DFT results

* KAg2AlF6 [R-3]: DFT-r2SCAN energy above the convex hull 25 meV/atom, cohesive energy Ec 4.18 eV atom⁻¹, mass density 4.59 g/cm^3
* ZrSnTe4 [Cmc21]: r2SCAN+rVV10 energy above the convex hull 5 meV/atom, cohesive energy Ec 3.89 eV atom⁻¹, mass density 6.23 g/cm^3, formation energy E_f calculated with spin–orbit coupling (SOC) -0.636 eV atom⁻¹